Calculated properties

r²SCAN run on Zr₂Fe (Pnma) finished: net magnetic moment = 0.00 μB per atom